Calculated properties

Ca1 O6 Sn1 Ti2 [Amm2]
functional: HSE06
high-frequency dielectric constant ε∞: 4.70
refr. index: 2.17
optical birefringence: 0.041
sub-gap reflectivity R: 0.136
electronic polarisability: 16.9 Å³ per formula unit

C2 Ni1 Sc1 [P4/nmm]
functional: r2SCAN
absorption cross section per particle volume (C_abs/V) for a small sphere immersed in water, 400 to 700 nm: 14 μm²/μm³
absorption cross section per particle volume (C_abs/V) for a small sphere immersed in water, 700 to 1350 nm: 7.2 μm²/μm³